Calculated properties

Calculations on hexagonal lanthanum palladium silver germanide (La2PdAgGe2) (space group P-6m2) with r2SCAN meta-GGA yield a unit cell volume of 142.7 Å³ and a number of formula units Z of 1.
Calculations on monoclinic Mg8In intermetallic (space group C2/m) with r2SCAN meta-GGA yield a unit cell volume of 405.4 Å³ and a number of atoms in the cell of 18.
Calculations on orthorhombic PdSe2F (space group C222_1) with GGA-PBEsol yield a cell volume V (Z = 4) of 295.2 Å³ and a volume per atom of 18.45 Å³.
With GGA-PBEsol, we obtain for Ga4SiGeTe2 (space group I-4) a unit cell volume of 418.1 Å³, a number of formula units Z of 2 and a volume per atom of 26.13 Å³.
With r2SCAN meta-GGA, we obtain for PbHgF8 (space group C2/m) a unit cell volume (20 atoms) of 358.0 Å³.
With HSE12, we obtain for KO3 (space group P21) a conventional cell volume of 126.0 Å³ and a number of formula units Z of 2.
Calculations on orthorhombic gadolinium iron boride (GdFeB2) (space group Pnma) with r2SCAN meta-GGA yield a cell volume V (Z = 4) of 189.3 Å³.
With r2SCAN meta-GGA, we obtain for rhombohedral Ca4CdPb2 intermetallic (space group R-3m) a volume of the unit cell (hexagonal axes) of 676.4 Å³, a number of atoms in the cell of 21 and a volume per atom of 32.21 Å³.
Calculations on orthorhombic yttrium titanium boride (YTiB4) (space group Pmmm) with DFT-LDA yield a unit cell volume (6 atoms) of 59.16 Å³.
With r2SCAN+rVV10, we obtain for rhombohedral PaOSeCl (space group R3m) a unit cell volume (hexagonal axes) of 260.9 Å³ and a number of formula units Z of 3.
With r2SCAN meta-GGA, we obtain for zabuyelite (Li2CO3) (space group C2/c) a unit cell volume of 231.1 Å³, a number of atoms in the cell of 24 and a volume per atom of 9.630 Å³.
Calculations on Ag2In2Sb (space group Cm) with AM05 yield a cell volume of 219.2 Å³, a number of formula units Z of 2 and a volume per atom of 21.92 Å³.
With SevenNet-l3i5 (machine-learned potential), we obtain for orthorhombic LaYMnRh2 intermetallic (space group Pmmn) a volume of the unit cell of 213.2 Å³ and a number of formula units Z of 2.
Calculations on Ga4NAsSb2 (space group P3m1) with r2SCAN meta-GGA yield a volume of the conventional unit cell (Z = 1) of 182.5 Å³.
Calculations on H2Pb2SOI2 (space group Cm) with optPBE-vdW yield a volume of the conventional unit cell (Z = 2) of 423.0 Å³.
With WC, we obtain for tetragonal V2FeW intermetallic (space group P4/mmm) a conventional cell volume (4 atoms) of 51.92 Å³ and a volume per atom of 12.98 Å³.